formula & space group & method & magnetic moment per atom [μ_B/atom] \\
\hline
Co₃Cr₄LaO₁₂ & Im3̄ & r2SCAN+U & 0.0 \\